First-principles data

Zr<sub>3</sub>Nb<sub>2</sub>Ge<sub>3</sub>B [P6<sub>3</sub>/mcm, #193] was studied in a learned potential, at 300 K with vibrations, on a structure that the potential relaxed and DFT didn't, where its vibrationally corrected equilibrium volume at 300 K (machine learning interatomic potential) equals 16.65 Å³/atom.
intermetallic W<sub>3</sub>Pt [P2<sub>1</sub>/m, #11] was studied in a learned potential, at 300 K with vibrations, on a structure that the potential relaxed and DFT didn't, where its vibrationally corrected equilibrium volume at 300 K (machine learning interatomic potential) equals 15.55 Å³/atom.
Within a learned potential, at 300 K with vibrations, on a structure that the potential relaxed and DFT didn't, DyRhBi [P-62m] is found to have a vibrationally corrected equilibrium volume at 300 K (machine learning interatomic potential) of 21.96 Å³/atom.
intermetallic HfAuAl [Pnma, #62] was studied in a learned potential, at 300 K with vibrations, on a structure that the potential relaxed and DFT didn't, where its vibrationally corrected equilibrium volume at 300 K (machine learning interatomic potential) equals 17.94 Å³/atom.
barium bismuth iodide (Ba<sub>2</sub>BiI) [R-3m, #166] was studied in a learned potential, at 300 K with vibrations, on a structure that the potential relaxed and DFT didn't, where its vibrationally corrected equilibrium volume at 300 K (machine learning interatomic potential) equals 45.83 Å³/atom.
Zr<sub>3</sub>V<sub>2</sub>Ge<sub>3</sub>B [P6<sub>3</sub>/mcm, #193] was studied in a learned potential, at 300 K with vibrations, on a structure that the potential relaxed and DFT didn't, where its vibrationally corrected equilibrium volume at 300 K (machine learning interatomic potential) equals 15.75 Å³/atom.
Cs4MnZr2Cl12 [R-3m] was studied in a learned potential, at 300 K with vibrations, on a structure that the potential relaxed and DFT didn't, where its vibrationally corrected equilibrium volume at 300 K (machine learning interatomic potential) equals 30.15 Å³/atom.
Within a learned potential, at 300 K with vibrations, on a structure that the potential relaxed and DFT didn't, nickel zinc silicide (Ni<sub>3</sub>Zn<sub>3</sub>Si<sub>4</sub>) [Im-3m, #229] is found to have a vibrationally corrected equilibrium volume at 300 K (machine learning interatomic potential) of 13.55 Å³/atom.